First-principles data

According to HSE06, L12 NbRu3 (space group Pm-3m) (-1% uniaxial strain along [001]) has a density of states within about 0.2 eV of the Fermi level of 0.881 states/eV per atom, a mean Fermi velocity of 6.057 10⁵ m/s, an energy relative to the unstrained cell of 1.109 meV/atom and a uniaxial stress, positive in tension of -2.344 GPa.
According to MS0, tetragonal strontium nickel silicide (SrNi2Si2) (space group #139) (under biaxial strain of -2.4% in the (001) plane) has a density of states within about 0.2 eV of the Fermi level of 0.557 states/eV per atom, an energy relative to the unstrained cell of 9.869 meV/atom and a mean in-plane stress, positive in tension of -4.046 GPa.
According to r2SCAN+rVV10, a (100) slab of tetragonal Ba-Au compound Ba2Au (space group #140) (11.8 Å slab) has a density of states within about 0.2 eV of the Fermi level of 0.845 states/eV per atom.
According to PBEsol, orthorhombic titanium molybdenum silicide (TiMoSi) (space group #69) (fixed ZrMoSi cell) has a density of states within about 0.2 eV of the Fermi level of 0.985 states/eV per atom, a Drude plasma energy (mean over directions) of 3.429 eV and a resistivity times mean free path, ρλ (mean over directions) of 12.68 10⁻¹⁶ Ω m².
According to r2SCAN, Ir2PdSi2 (space group P4/mbm) (on the lattice of Co2PdSi2) has a density of states within about 0.2 eV of the Fermi level of 0.263 states/eV per atom.
According to HSE06, tetragonal Sr-Ag-Bi compound SrAgBi (space group #109) (pressure: 1 GPa) has a density of states within about 0.2 eV of the Fermi level of 0.105 states/eV per atom.
According to optB88-vdW, hexagonal magnesium nickel phosphide (MgNiP) (space group #187) has a density of states within about 0.2 eV of the Fermi level of 0.406 states/eV per atom and a mean Fermi velocity of 6.843 10⁵ m/s.
According to PBEsol, tetragonal Ta-Zr compound Ta5Zr2 (space group #139) has a density of states within about 0.2 eV of the Fermi level of 1.372 states/eV per atom.
According to WC, rhombohedral Ge2Pb5Sn (space group #160) has a density of states within about 0.2 eV of the Fermi level of 0.242 states/eV per atom.
At the AM05 level, the (10-10) surface of LaCuIn (space group P-62m) (19.3 Å film) shows a density of states within about 0.2 eV of the Fermi level of 0.760 states/eV per atom.
At the r2SCAN level, tetragonal Nb-Sn compound Nb7Sn (space group #139) shows a density of states within about 0.2 eV of the Fermi level of 1.139 states/eV per atom.
According to WC, hexagonal zirconium molybdenum carbide (Zr2MoC2) (space group #187) has a density of states within about 0.2 eV of the Fermi level of 0.388 states/eV per atom.
At the PBEsol level, monoclinic zirconium platinum germanide (Zr2PtGe) (space group #11) shows a density of states within about 0.2 eV of the Fermi level of 0.783 states/eV per atom, a shear modulus (Hill average) of 65.20 GPa, a Young's modulus (Hill average) of 171.3 GPa, a Poisson's ratio (Hill average) of 0.314, a longitudinal speed of sound in a polycrystal of 4.933 km/s and a transverse speed of sound in a polycrystal of 2.568 km/s.
According to r2SCAN+SOC, hexagonal Mg-Sc-Pt compound MgScPt (space group #189) has a density of states within about 0.2 eV of the Fermi level of 0.677 states/eV per atom.
According to PBEsol, LaY2RhPd2Al3 (space group Amm2) (on the lattice of LaY2RhPd2Sn3) has a density of states within about 0.2 eV of the Fermi level of 0.740 states/eV per atom.
At the HSE06 level, a (001) slab of monoclinic Ti-W-Cu-Al compound Ti2WCu4Al (space group #11) (11.3 Å slab) shows a density of states within about 0.2 eV of the Fermi level of 0.478 states/eV per atom.